Calculated properties

crystal & space group & functional & remark & result & observed \\
\hline
CdCl2-type NiCl$_{2}$ & - & rVV10 & - & unit-cell edge length a 3.504 Å; lattice constant c 16.893 Å & a = 3.481, c = 17.3 Å (CdCl2 type, 298 K) \\
Ni$_{5}$Pt$_{6}$ & P1 & r2SCAN & - & ΔH$_{f}$ -0.08 eV/atom & - \\
CoZrSbO$_{6}$ & P4$_{2}$nm & r²SCAN+U and HSE06 & - & elastic modulus c$_{11}$ 267 GPa; elastic modulus c$_{12}$ 172 GPa; elastic modulus c$_{13}$ 152 GPa; elastic modulus c$_{33}$ 395 GPa; elastic modulus c$_{44}$ 96.0 GPa; elastic modulus c$_{66}$ 191 GPa & - \\
tetragonal CaTiO$_{3}$ & I4/mcm & r2SCAN & no self-trapped carrier was found & self-trapping energy E$_{ST}$ for electrons 0.00 eV & - \\
FrEuSb & P4/nmm & r²SCAN+rVV10 shifted to the HSE06 gap & - & long-wavelength refractive index 2.53; ε$_{∞}$ 6.38; refractive index n (λ = 589 nm) 2.41; birefringence in the long-wavelength limit 0.036; Δn at 589 nm 0.129; photon energy at which the direct absorption coefficient reaches 1 μm⁻¹ 1.67 eV & - \\
Ag$_{2}$Ga$_{2}$TeSe$_{3}$ & C2 & HSE06 with spin–orbit coupling & - & undoped electrical conductivity over relaxation time along the best-conducting direction at 900 K 0.0014 ×10¹⁸ per Ω m s; second-largest eigenvalue of the σ/τ tensor at zero doping and 900 K 0.0013 ×10¹⁸ per Ω m s; relaxation-time-normalized conductivity at 900 K (undoped, third-highest principal value) 0.0013 ×10¹⁸ per Ω m s & - \\
GaAs/Al$_{0.875}$Ga$_{0.125}$As$_{0.5}$P$_{0.5}$, (001) orientation, at the in-plane lattice constant of GaAs & - & HSE06 with spin–orbit coupling & - & conduction band offset (Al$_{0.875}$Ga$_{0.125}$As$_{0.5}$P$_{0.5}$ relative to GaAs) -0.0634 eV; valence band offset (GaAs relative to Al$_{0.875}$Ga$_{0.125}$As$_{0.5}$P$_{0.5}$) 0.674 eV; calculated bandgap of GaAs 1.30 eV; calculated bandgap of Al$_{0.875}$Ga$_{0.125}$As$_{0.5}$P$_{0.5}$ 1.91 eV & - \\
GaAlTeO6 & P42nm & r2SCAN & - & NN Al–O separation 1.89 Å; NN Te–O separation 1.92 Å; NN Ga–O separation 1.96 Å & - \\